PBEsol gives monoclinic GeSnSi4N8 (space group Pm, #6) a cell volume V of 163.8 Å³, a number of atoms in the cell of 14 and a volume per atom of 11.70 Å³.

MACE-MPA-0 (machine-learned potential) predicts that orthorhombic LaAu2Ge2 (space group Fmmm, #69) has a cell volume V (Z = 4) of 429.0 Å³.

rVV10 gives PtS2 (space group P63mc) a cell volume V of 119.0 Å³ and a number of formula units Z of 2.

HSE06 gives cubic ScPtAs (space group F-43m, #216) a cell volume V (Z = 4) of 228.1 Å³.

r²SCAN+D3(BJ) gives tetragonal HgI (mercurous iodide) (space group I4/mmm, #139) a cell volume V of 286.5 Å³ and a number of atoms in the cell of 8.

BLYP gives trigonal SrBiAsO6 (space group P312, #149) a cell volume V of 138.6 Å³ and a number of formula units Z of 1.

SCAN predicts that Mn (space group Fm-3m) has a cell volume V of 41.18 Å³ and a number of atoms in the cell of 4.

HISS+SOC gives wurtzite cadmium oxide a cell volume V (4 atoms) of 63.96 Å³.

r²SCAN gives orthorhombic Mg2Rh2B (space group Cmmm, #65) a cell volume V of 142.4 Å³, a number of formula units Z of 2 and a volume per atom of 14.24 Å³.

r²SCAN predicts that Sc3Pd2Cu (space group P-3m1) has a cell volume V of 211.2 Å³ and a number of atoms in the cell of 12.

LDA predicts that rhombohedral InAl2BAs4 (space group R3m, #160) has a cell volume V (hexagonal axes, 24 atoms) of 512.2 Å³.

PBEsol predicts that tetragonal PbLa2Nb2O9 (space group I4/mmm, #139) has a cell volume V (Z = 2) of 386.3 Å³.